DFT results

r2SCAN predicts that Hf3Se4 (C2/m) has a DOS at the Fermi level (SOC included) of 0.44 per eV per atom. r2SCAN predicts that Sc8Sb (I4/mmm) has a DOS at the Fermi level (SOC included) of 1.13 per eV per atom. r2SCAN+rVV10 predicts that Y4GaGeTe2 (P2/m) has a DOS at the Fermi level (SOC included) of 0.51 per eV per atom. r2SCAN gives PtRh3Sc4 (R-3m) a DOS at the Fermi level (SOC included) of 0.54 per eV per atom and a SOC-corrected cohesive energy of 5.73 eV atom⁻¹. r2SCAN+rVV10 gives V5RuTe12 (C2/m) a DOS at the Fermi level (SOC included) of 0.54 per eV per atom. r2SCAN gives IrSr6Ba2 (Fm-3m) a DOS at the Fermi level (SOC included) of 0.80 per eV per atom. r2SCAN+rVV10 predicts that In2Ga3Bi2 (C2/m) has a DOS at the Fermi level (SOC included) of 0.37 per eV per atom. r2SCAN predicts that AlIr2ZrCa (I-4m2) has a DOS at the Fermi level (SOC included) of 0.52 per eV per atom and a SOC-corrected cohesive energy of 5.60 eV atom⁻¹. r2SCAN gives SnSr5Si2 (I4/mcm) a DOS at the Fermi level (SOC included) of 0.15 per eV per atom. r2SCAN gives Zn11AgHf (C2/m) a DOS at the Fermi level (SOC included) of 0.20 per eV per atom. r2SCAN predicts that Y3ScIr8 (R3m) has a DOS at the Fermi level (SOC included) of 0.69 per eV per atom and a SOC-corrected cohesive energy of 6.48 eV atom⁻¹. r2SCAN gives LaPdPt2 (P4/mmm) a DOS at the Fermi level (SOC included) of 0.35 per eV per atom. r2SCAN predicts that AuRu2La4 (Cc) has a DOS at the Fermi level (SOC included) of 0.61 per eV per atom. r2SCAN+rVV10 gives HgAg2Rb3Cl9 (P-3m1) a DOS at the Fermi level (SOC included) of 0.21 per eV per atom. r2SCAN gives Al2Au3Mg3 (P63/mcm) a DOS at the Fermi level (SOC included) of 0.29 per eV per atom. r2SCAN predicts that InAu6Pd5 (Cmmm) has a DOS at the Fermi level (SOC included) of 0.40 per eV per atom. r2SCAN gives Sn4NiFe (P4/mcc) a DOS at the Fermi level (SOC included) of 0.31 per eV per atom. r2SCAN gives Au2Ba8P (C2/m) a DOS at the Fermi level (SOC included) of 0.74 per eV per atom. r2SCAN+rVV10 gives La4TeSeS2 (P2/m) a DOS at the Fermi level (SOC included) of 0.37 per eV per atom. r2SCAN gives Sc3CuAu2In3 (P-62m) a DOS at the Fermi level (SOC included) of 0.23 per eV per atom. r2SCAN gives Al8HfY3 (P3m1) a DOS at the Fermi level (SOC included) of 0.43 per eV per atom and a SOC-corrected cohesive energy of 4.44 eV atom⁻¹. r2SCAN predicts that NbV6W2 (P-1) has a DOS at the Fermi level (SOC included) of 1.04 per eV per atom and a SOC-corrected cohesive energy of 5.49 eV atom⁻¹. r2SCAN predicts that Ga2Ni4ZrHf (P-6m2) has a DOS at the Fermi level (SOC included) of 0.60 per eV per atom. r2SCAN gives Ti3HfC2S2 (P3m1) a DOS at the Fermi level (SOC included) of 0.20 per eV per atom and a SOC-corrected cohesive energy of 6.56 eV atom⁻¹.